Calculated properties

sodium gallium hydride (NaGaH₂) in Cmcm by r2SCAN -> density 2.74 g/cm3, cohesion energy 2.36 eV atom⁻¹
tetragonal YC2 in I4/mmm by r2SCAN -> density 4.49 g/cm3, cohesion energy 6.81 eV atom⁻¹, D(EF) 0.247 per eV per atom [experiment: density 4.528 g/cm³ (CaC2 type), cohesive energy 6.81 eV per atom (tetragonal, atomization energy from thermochemical data at 298 K)]